Computed values

Formula & Space group & Method & Remark & Result \\
\hline
(S2OF2)(SeF4) & P1 & r²SCAN+D3 & - & total spin moment 0.00 μB per formula unit \\
Na3Fe4O8 & C2/m & DFT (r2SCAN) & the magnetic order is undecided & net magnetic moment per formula unit 0.00 μB \\
Li$_5$ScO$_4$ & Pbca & DFT (r2SCAN) & - & magnetic moment 0.00 μB per formula unit \\
ThOTe & P4/nmm & hybrid DFT (HSE06) & - & total magnetic moment per formula unit 0.00 μB \\
NbReS$_2$Se$_2$ & P3m1 & rev-vdW-DF2 & - & total magnetic moment per formula unit 0.26 μB \\
silver iodide & P6$_3$/mmc & r²SCAN+D4 & - & total spin moment per formula unit 0.00 μB \\
Na$_2$ScTiO$_4$ & P2/m & optB88-vdW & another spin order may be lower & total magnetic moment 0.95 μB per formula unit \\
Fe$_4$Co$_8$GaSi$_3$ & R$\bar{3}$m & DFT (r2SCAN) & - & total magnetic moment 23.00 μB per formula unit \\
AcSnO & P4/nmm & DFT (r2SCAN) & - & magnetic moment 0.00 μB/formula unit \\
LaNiO$_2$ & P4/mmm & LDA+U & other calculations of this phase find no net moment & total magnetic moment 0.89 μB per formula unit \\
YNiAlSi & Cmcm & DFT (r2SCAN) & - & net moment 0.00 μB/formula unit \\
CsYMnCl$_6$ & P$\bar{3}$1m & PBEsol+SOC & another spin order may be lower & net moment 5.00 μB per formula unit \\
CuMnHfS$_4$ & Imma & DFT (r2SCAN) & the magnetic order is undecided & net moment per formula unit 0.00 μB \\
Co$_2$Pt$_3$Cu & P4/mmm & PBEsol+SOC & - & net magnetic moment 4.74 μB per formula unit \\
Ca$_2$YS$_3$ & C2/m & DFT (r2SCAN) & - & total spin moment per formula unit 0.00 μB \\
RuSbTe & Pnma & DFT (r2SCAN) & - & net magnetic moment 0.00 μB per formula unit \\
AgCuHgSiSe$_4$ & I$\bar{4}$ & DFT (r2SCAN) & - & net magnetic moment per formula unit 0.00 μB \\
CsGdO2 & P63/mmc & DFT (r2SCAN) & - & net magnetic moment 0.00 μB/formula unit \\
Zr$_3$GeB$_4$ & P$\bar{6}$m2 & DFT (r2SCAN) & - & net moment per formula unit 0.00 μB \\
PrHI$_2$ & P6$_3$/mmc & SCAN+rVV10 & another spin order may be lower & total magnetic moment per formula unit 2.00 μB \\
Be$_2$AsO$_2$ & P3 & r²SCAN+rVV10 & - & net moment 0.00 μB/formula unit \\
ZnVO$_3$ & Cmcm & hybrid DFT (HSE06) & - & net moment 1.0 μB/formula unit \\
BaIn2Te4 & Cccm & DFT (r2SCAN) & - & net magnetic moment 0.00 μB/formula unit \\
B20 manganese monosilicide & - & WC & - & total magnetic moment 0.91 μB per formula unit \\
CsPbVSe$_4$ & P2$_1$2$_1$2$_1$ & r²SCAN+rVV10 & - & net magnetic moment 0.00 μB per formula unit \\
Ba3Cr2O8 & R-3m & r²SCAN+D3 & in its own antiferromagnetic order & magnetic moment per formula unit 0.00 μB \\
rock-salt praseodymium phosphide & - & DFT (PBE) & other calculations of this phase find no net moment & magnetic moment 1.98 μB per formula unit \\
Pr$_2$Co$_3$Ge$_5$ & Ibam & DFT (r2SCAN) & 4f moments left out; the magnetic order is undecided & total magnetic moment per formula unit 0.91 μB \\
H$_2$CrO$_2$ & Cmc2$_1$ & DFT (r2SCAN) & not the ground state & total spin moment 4.0 μB per formula unit \\
Cu$_2$MnGeSe$_4$ & I$\bar{4}$2m & DFT (PBEsol) & other calculations of this phase find no net moment & magnetic moment per formula unit 4.75 μB \\
KCr$_3$S$_3$ & P6$_3$/m & DFT (r2SCAN) & - & net magnetic moment 0.00 μB/formula unit \\
MnCo4Pd & P2/m & r²SCAN+rVV10 & another spin order may be lower & total magnetic moment 11.51 μB/formula unit \\